Computed values

We ran r²SCAN on Li2HfAl9 (space group P4/mmm) and found that its permittivity at 633 nm (ε1) is -11 and its permittivity at 633 nm (ε2) is 37.
When TiPd2Cu (space group I4/mmm) is calculated with r²SCAN, the permittivity at 633 nm (ε1) is 1.5 and the permittivity at 633 nm (ε2) is 28.
When Zr6C5O (space group C2/m) is calculated with r²SCAN, the permittivity at 633 nm (ε1) is 5.0 and the permittivity at 633 nm (ε2) is 7.0.
When LaYCo (space group P21/m) is calculated with r²SCAN, the permittivity at 633 nm (ε1) is -0.13 and the permittivity at 633 nm (ε2) is 18.
When Li2Ag4InGa (space group P4/mmm) is calculated with r²SCAN, the permittivity at 633 nm (ε1) is -14 and the permittivity at 633 nm (ε2) is 2.6.
When Nb3AuSn (space group P21/m) is calculated with r²SCAN, the permittivity at 633 nm (ε1) is 1.0 and the permittivity at 633 nm (ε2) is 26.
We ran r²SCAN on Y2HfTaN4 (space group P2/m) and found that its permittivity at 633 nm (ε1) is -9.4 and its permittivity at 633 nm (ε2) is 3.6.
When LaMg2AuSn (space group I4mm) is calculated with r²SCAN, the permittivity at 633 nm (ε1) is -7.4 and the permittivity at 633 nm (ε2) is 19.
We ran r²SCAN on Ca2Au3Al2 (space group Cmcm) and found that its permittivity at 633 nm (ε1) is -8.2 and its permittivity at 633 nm (ε2) is 11.
We ran r²SCAN on W3Ge (space group Pm-3n) and found that its permittivity at 633 nm (ε1) is 18 and its permittivity at 633 nm (ε2) is 25.
We ran r²SCAN on MgHf2Ir2 (space group P4/mbm) and found that its permittivity at 633 nm (ε1) is 4.2 and its permittivity at 633 nm (ε2) is 15.
When ZrFe4B2 (space group P42/mnm) is calculated with r²SCAN, the permittivity at 633 nm (ε1) is -2.8 and the permittivity at 633 nm (ε2) is 22.
We ran r²SCAN on Sr2Au2Ga (space group C2/c) and found that its permittivity at 633 nm (ε1) is -10 and its permittivity at 633 nm (ε2) is 12.
We ran r²SCAN on ZrCu3 (space group Fm-3m) and found that its permittivity at 633 nm (ε1) is -2.5 and its permittivity at 633 nm (ε2) is 11.
We ran r²SCAN on W2B3 (space group Imm2) and found that its permittivity at 633 nm (ε1) is -0.26 and its permittivity at 633 nm (ε2) is 23.
We ran r²SCAN+rVV10 on La3YAs4 (space group Cmmm) and found that its permittivity at 633 nm (ε1) is 8.2 and its permittivity at 633 nm (ε2) is 8.9.
When BaZrZnAs3 (space group P21/m) is calculated with r²SCAN+rVV10, the permittivity at 633 nm (ε1) is 3.0 and the permittivity at 633 nm (ε2) is 8.8.
We ran r²SCAN on YMgPdAu (space group F-43m) and found that its permittivity at 633 nm (ε1) is -9.8 and its permittivity at 633 nm (ε2) is 3.9.
We ran r²SCAN on Hf4PdAl (space group I422) and found that its permittivity at 633 nm (ε1) is -8.6 and its permittivity at 633 nm (ε2) is 18.
When LaGe (space group Cmcm) is calculated with r²SCAN, the permittivity at 633 nm (ε1) is 6.0 and the permittivity at 633 nm (ε2) is 16.
When ZrTaNi2 (space group Amm2) is calculated with r²SCAN, the permittivity at 633 nm (ε1) is 3.5 and the permittivity at 633 nm (ε2) is 21.
We ran r²SCAN on Y3Sc2Ag3 (space group Immm) and found that its permittivity at 633 nm (ε1) is -4.6 and its permittivity at 633 nm (ε2) is 12.
We ran r²SCAN on CaYMg14 (space group P-6m2) and found that its permittivity at 633 nm (ε1) is -24 and its permittivity at 633 nm (ε2) is 11.
When Sc6PdTe2 (space group P-62m) is calculated with r²SCAN, the permittivity at 633 nm (ε1) is -2.3 and the permittivity at 633 nm (ε2) is 15.